Computed values

r2SCAN+rVV10 predicts that AgAlCl4 (I-4) has a density ρ of 2.88 g/cm³ and an atomisation energy per atom of 3.48 eV/atom.
DFT (PBEsol) gives BAl<sub>2</sub>N<sub>3</sub> (P-3m1) a density ρ of 4.057 g/cm³, an average nearest-neighbor distance of 1.917 Å, an a-axis length of 2.742 Å, a c lattice constant of 6.711 Å and a mean distance between the boron site and the 6 closest atoms of 1.861 Å.
r2SCAN meta-GGA gives SrPtAs (P6<sub>3</sub>/mmc) a density ρ of 8.36 g/cm³, an energy above the lowest-energy combination of other phases of 15 meV atom⁻¹, an atomisation energy per atom of 4.60 eV/atom and a N(E<sub>F</sub>) of 0.63 per eV per atom.
DFT (PBE) gives GeTa2O7 (C2) a density ρ of 6.97 g/cm³, an energy above the lowest-energy combination of other phases of 30 meV atom⁻¹ and an atomisation energy per atom of 6.62 eV/atom.
Measurements on Si (diamond type, Fd-3m) find a density of 2.33 g/cm³. LAK gives Si (I-42d) a density ρ of 2.11 g/cm³ and an energy above the lowest-energy combination of other phases of 110 meV atom⁻¹.
DFT (PBE) gives TbB<sub>2</sub>H<sub>2</sub> (P-3m1) a density ρ of 7.29 g/cm³, an energy above the lowest-energy combination of other phases of 371 meV atom⁻¹ and a N(E<sub>F</sub>) of 0.18 per eV per atom.
r2SCAN meta-GGA predicts that ThFeCo3B (P6/mmm) has a density ρ of 10.30 g/cm³, an energy above the lowest-energy combination of other phases of 61 meV atom⁻¹, an atomisation energy per atom of 5.40 eV/atom and a N(E<sub>F</sub>) of 0.55 per eV per atom.
r2SCAN+rVV10 predicts that KInCl<sub>3</sub> (R-3) has a density ρ of 2.79 g/cm³, an energy above the lowest-energy combination of other phases of 131 meV atom⁻¹ and an atomisation energy per atom of 3.13 eV/atom.
r2SCAN meta-GGA predicts that Co<sub>2</sub>PO<sub>4</sub> (I-42d) has a density ρ of 4.54 g/cm³ and an atomisation energy per atom of 5.02 eV/atom.
DFT (PBEsol) gives Sc2Sn7 (I-4m2) a density ρ of 6.96 g/cm³ and a N(E<sub>F</sub>) of 0.46 per eV per atom.
DFT (PBE) predicts that CaRhSn2 (Cmcm) has a density ρ of 6.93 g/cm³, an energy above the lowest-energy combination of other phases of -83 meV atom⁻¹, an atomisation energy per atom of 4.14 eV/atom and a N(E<sub>F</sub>) of 0.42 per eV per atom.
When Sn2Ta2O7 (sukulaite, Fd-3m) is measured, the density is 8.33 g/cm³ (synthetic). r2SCAN meta-GGA predicts that Sn<sub>2</sub>Ta<sub>2</sub>O<sub>7</sub> (I4<sub>1</sub>md) has a density ρ of 7.76 g/cm³, an energy above the lowest-energy combination of other phases of 103 meV atom⁻¹ and an atomisation energy per atom of 6.24 eV/atom.
r2SCAN+rVV10 gives Y2IrSn (Fm-3m) a density ρ of 8.86 g/cm³, an energy above the lowest-energy combination of other phases of 217 meV atom⁻¹, an atomisation energy per atom of 5.61 eV/atom and a N(E<sub>F</sub>) of 0.65 per eV per atom.
r2SCAN meta-GGA predicts that Ca8Si19O40F12 (P1) has a density ρ of 2.59 g/cm³, an energy above the lowest-energy combination of other phases of 46 meV atom⁻¹ and an atomisation energy per atom of 6.19 eV/atom.
DFT (PBE) gives UMgOs<sub>2</sub> (Fm-3m) a density ρ of 15.16 g/cm³, an energy above the lowest-energy combination of other phases of 161 meV atom⁻¹, an atomisation energy per atom of 6.09 eV/atom and a N(E<sub>F</sub>) of 1.48 per eV per atom.
In the lab, TlGdSe2 (monoclinic) shows a density of 7.13 g/cm³ (X-ray). r2SCAN meta-GGA predicts that TlGdSe<sub>2</sub> (R-3m) has a density ρ of 7.25 g/cm³ and an atomisation energy per atom of 4.37 eV/atom.